{"compound": "HfTiSi", "space_group": "P-62m, hexagonal", "method": "PET-OMat-S (machine-learned potential)", "unit cell volume [Å³]": 155.5, "number of formula units Z": 3, "volume per atom [Å³]": 17.28}
{"compound": "YNi2Ga", "space_group": "R-3m, rhombohedral", "method": "TPSS", "unit cell volume (hexagonal axes, 12 atoms) [Å³]": 196.0}
{"compound": "GaGePN4", "space_group": "R3", "method": "DFT (r2SCAN)", "unit cell volume (hexagonal axes, 126 atoms) [Å³]": 1443, "volume per atom [Å³]": 11.45}
{"compound": "ZnAlSbTe", "space_group": "Pmn21, orthorhombic", "method": "r2SCAN+rVV10", "unit cell volume (Z = 2) [Å³]": 229.4}
{"compound": "zinc-blende GaSb", "space_group": "F-43m, cubic", "method": "r2SCAN+D4", "volume of the unit cell (8 atoms) [Å³]": 227.9}
{"compound": "In2Ga2P3Bi", "space_group": "Cmm2, orthorhombic", "method": "DFT-PBEsol", "unit cell volume (Z = 2) [Å³]": 404.9}
{"compound": "L12 YAl3", "space_group": "Pm-3m", "method": "DFT (r2SCAN)", "cell volume V [Å³]": 76.23, "number of atoms in the cell": 4}
{"compound": "TiC", "space_group": "P63mc, hexagonal", "method": "DFT-PBE", "conventional cell volume [Å³]": 134.2, "number of formula units Z": 6}
{"compound": "Zr4CN2", "space_group": "I4/mmm, tetragonal", "method": "PET-OMat-S (machine-learned potential)", "unit cell volume [Å³]": 199.1, "number of formula units Z": 2}
{"compound": "InRuIrSn", "space_group": "Imm2, orthorhombic", "method": "r2SCAN+SOC", "unit-cell volume [Å³]": 133.2, "number of formula units Z": 2}
{"compound": "MoNi2Cu", "space_group": "Pmmn, orthorhombic", "method": "DFT (r2SCAN)", "unit cell volume (Z = 8) [Å³]": 381.1}
{"compound": "MgSc2ZrO6", "space_group": "R3, rhombohedral", "method": "MS0", "conventional cell volume (hexagonal axes) [Å³]": 353.0, "number of atoms in the cell": 30}
{"compound": "LaSbFe2O6", "space_group": "R3, rhombohedral", "method": "PET-OMat-S (machine-learned potential)", "unit cell volume (hexagonal axes) [Å³]": 382.4, "number of atoms in the cell": 30}
{"compound": "AgScTe2", "space_group": "C2/m, monoclinic", "method": "hybrid DFT (HSE06)", "unit cell volume [Å³]": 469.4, "number of formula units Z": 4}
{"compound": "HfTi3Ga4Sb4", "space_group": "I4mm", "method": "DFT-PBEsol", "cell volume [Å³]": 460.7, "number of formula units Z": 2, "volume per atom [Å³]": 19.19}
{"compound": "DyAgSe2", "space_group": "I41md, tetragonal", "method": "r2SCAN+rVV10", "volume of the unit cell [Å³]": 385.0, "number of atoms in the cell": 16}